Rh<sub>2</sub>Sb (Pnma) by DFT-r2SCAN -> ρ 11.28 g/cm3, cohesion energy 4.85 eV per atom, density of states at the Fermi level 0.62 per eV per atom
Hf<sub>2</sub>RhTc (Fm-3m) by DFT-r2SCAN -> phonon-limited resistivity at 300 K along the most conductive direction (r2SCAN) 9.85 uOhm cm, resistivity ratio of the least conductive to the most conductive direction at the r2SCAN level 1, phonon contribution to the resistivity at 77 K (Ziman formula, r2SCAN meta-GGA) 1.41 uOhm cm, r2SCAN relative temperature coefficient of the electron-phonon resistivity, d(ln ρ)/dT, at 300 K 0.365 % per K, r2SCAN Drude scattering time τ at 300 K 35.3 fs, intraband plasma energy at the r2SCAN level 3.75 eV
tantalum trialuminide (TaAl<sub>3</sub>) (P4/mmm) by PET-OMAD-S (machine-learned potential) -> enthalpy of formation -0.11 eV per atom; vs measured: TaAl3 (I4/mmm): formation enthalpy -95.3 kJ/mol, or -0.247 eV/atom (298 K, Knudsen effusion mass spectrometry)
MoNb3S4Se4 (P3m1) by DFT-r2SCAN -> net magnetic moment μ 0.00 Bohr magnetons per atom
BiF<sub>4</sub>K (P2<sub>1</sub>/m) by DFT-HSE06 -> computed bandgap energy 6.20 eV
Cs<sub>2</sub>HeI<sub>6</sub>Pd (Fm-3m) by r2SCAN+rVV10 -> enthalpy of formation -0.83 eV per atom
KPH2Se2 (C2/c) by r2SCAN+rVV10 -> ω<sub>max</sub>(Γ) without LO-TO splitting 2350 cm-1, Raman shift of the strongest line from 120 to 400 cm⁻¹ 382 cm-1, dS/dΩ of the strongest Raman line within 120–400 cm⁻¹ 408.6 10⁻⁹ per cm and steradian, Raman efficiency summed over all non-longitudinal modes between 120 and 400 cm⁻¹ 1114.5 10⁻⁹ per cm and steradian, Raman area ratio A<sub>peak</sub>/A<sub>total</sub> (strongest peak within 120–400 cm⁻¹ over full spectrum) 18 %
Mn<sub>2</sub>NbSn (P4<sub>2</sub>/mmc) by DFT-r2SCAN -> maximum magnetic moment on an individual atom 3.63 Bohr magnetons, μ_0M_s 0.00 T, magnitude of the spin polarisation P at the Fermi energy 0.0 %, min(E<sub>non</sub>-FM) − E<sub>FM</sub> -49 meV per magnetic atom
Lu<sub>3</sub>Sb<sub>2</sub>Sc (P-4m2) by DFT-PBEsol -> enthalpy of formation -0.79 eV per atom
Ni<sub>3</sub>S<sub>6</sub>V<sub>2</sub> (R-3) by DFT-r2SCAN -> maximum magnetic moment on an individual atom 1.39 Bohr magnetons, μ_0M_s 0.14 T, magnitude of the spin polarisation P at the Fermi energy 16 %
Be<sub>2</sub>N<sub>3</sub>P (C222<sub>1</sub>) by DFT-r2SCAN -> net magnetic moment μ 0.00 Bohr magnetons per atom
T2-Al<sub>2</sub>C<sub>2</sub>Mg, +2% strain along [11-20], no Poisson relaxation by DFT-PBE (remark: doubtful) -> directionally averaged hole effective mass (harmonic mean) 0.642 mₑ
RbK3ZnO3 (P1) by DFT-r2SCAN -> ρ 3.13 g/cm3, E<sub>compound</sub> − E<sub>competing</sub> phases 39 meV/atom, cohesion energy 2.99 eV per atom
AuGaZr (F-43m) by DFT-r2SCAN -> ρ 9.67 g/cm3, E<sub>compound</sub> − E<sub>competing</sub> phases 31 meV/atom, cohesion energy 4.63 eV per atom
Li8SnAs (P6/mmm) by DFT-PBE -> enthalpy of formation -0.36 eV per atom
rock-salt strontium monosulfide (Fm-3m), ε_[111] = +2.4%, uniaxial by optB88-vdW -> CBM effective mass 0.46 mₑ